[r2SCAN meta-GGA] Ba2EuReO6 (I4/m): energy above the convex hull = 0.0 meV atom⁻¹, energy of cohesion = 5.84 eV per atom, DOS at E_F = 0.48 per eV per atom, bare electronic specific heat coefficient γ = 11.4 mJ/(mol K²), D_calc = 7.69 g/cc, energy of formation including the spin-orbit interaction = -2.761 eV per atom